First-principles data

formula & symmetry & functional & extinction coefficient κ of the film at a wavelength of 365 nm & film RI at 365 nm \\
\hline
PrHoTe$_2$ & R3m & r²SCAN, with independent particles & 1.10 & 2.86 \\